Simulation summary

crystal; symmetry; method; Drude plasma frequency [eV]; Fermi-surface rms average of v_F [×10⁵ m/s]; electrical resistivity times electron MFP [×10⁻¹⁶ Ω m²]; minimum unscreened plasma frequency [eV]; ħω_p (max) [eV]; ρλ along the most favorable axis [×10⁻¹⁶ Ω m²]
Ba2Mg2Ga; C2/c, monoclinic; DFT (r2SCAN); 1.90; 2.92; 43.0; 1.41; 2.35; 30.6